With r2SCAN+rVV10 and r2SCAN, we obtain for Ge1 K1 S4 Tb1 (P2_1) a strongest infrared line of 425 cm-1, a strongest infrared line's intensity of 259 km/mol, a total infrared intensity of 1838 km/mol and a highest polar longitudinal frequency of 447 cm-1.
With r2SCAN+rVV10 and HSE06, we obtain for Cs2CoSe2 (Ibam) a strongest infrared line of 210 cm-1, a strongest infrared line's intensity of 255 km/mol, a total infrared intensity of 521 km/mol and a highest polar longitudinal frequency of 246 cm-1.
With r2SCAN, we obtain for Au5 La1 S4 (P-1) a strongest infrared line of 331 cm-1, a strongest infrared line's intensity of 581 km/mol, a total infrared intensity of 2078 km/mol and a highest polar longitudinal frequency of 355 cm-1.
With r2SCAN, we obtain for La1 Nb3 O12 Sr3 (R3) a strongest infrared line of 214 cm-1, a strongest infrared line's intensity of 3216 km/mol, a total infrared intensity of 23441 km/mol and a highest polar longitudinal frequency of 841 cm-1.
With r2SCAN+rVV10 and r2SCAN, we obtain for Cl6 Er1 Na3 (P2_1/c) a strongest infrared line of 233 cm-1, a strongest infrared line's intensity of 156 km/mol, a total infrared intensity of 1482 km/mol and a highest polar longitudinal frequency of 301 cm-1.
With r2SCAN, we obtain for Ga1 In1 S3 Se1 Zn1 (P1) a strongest infrared line of 298 cm-1, a strongest infrared line's intensity of 520 km/mol, a total infrared intensity of 1977 km/mol and a highest polar longitudinal frequency of 369 cm-1.
With r2SCAN, we obtain for ZnH4C4O4 (C2) a strongest infrared line of 1548 cm-1, a strongest infrared line's intensity of 1694 km/mol, a total infrared intensity of 4310 km/mol and a highest polar longitudinal frequency of 3106 cm-1.
With r2SCAN, we obtain for O3 Pb1 Ti1 (P2_1/m) a strongest infrared line of 532 cm-1, a strongest infrared line's intensity of 1267 km/mol, a total infrared intensity of 6218 km/mol and a highest polar longitudinal frequency of 868 cm-1.